DFT results

We ran DFT-r2SCAN on orthorhombic Ni₇Ge₄ in Imm2 and found that its bulk modulus is 179 GPa.

We ran r2SCAN+rVV10 on Rb3LaBi2S6 in C2/m and found that its bulk modulus is 44 GPa.

We ran DFT-r2SCAN on orthorhombic Mn₃FeGe₂ in Ibam and found that its bulk modulus is 94 GPa.

When tetragonal Hf₂MoPb in P4/mmm is calculated with MACE-MPA-0 (machine-learned potential), the bulk modulus is 104 GPa.

We ran DFT-r2SCAN on hexagonal Mg₁₅Cu in P6̄m2 and found that its bulk modulus is 42 GPa.

When tetragonal Sr₅Mg₄In in P4/mmm is calculated with DFT-r2SCAN, the bulk modulus is 22 GPa.

When cubic TiMoRe₂ in Fm3̄m is calculated with DFT-r2SCAN, the bulk modulus is 291 GPa.

When hexagonal tungsten dioxide (WO₂) in P6₃/mmc is calculated with r2SCAN+rVV10, the bulk modulus is 120 GPa.